Computed values

Cu12BaSi6 (space group R-3m)
functional: r2SCAN
energy above hull: 81 meV/atom
cohesive energy: 4.14 eV/atom
states at Fermi level: 0.28 per eV per atom
unenhanced Sommerfeld coefficient: 12.7 mJ/(mol K²)
density: 6.34 g/cm³

Cu4Ni15Cr (space group P4/mmm)
functional: r2SCAN
energy above hull: 47 meV/atom
cohesive energy: 4.40 eV/atom
states at Fermi level: 0.89 per eV per atom
unenhanced Sommerfeld coefficient: 41.8 mJ/(mol K²)
density: 9.17 g/cm³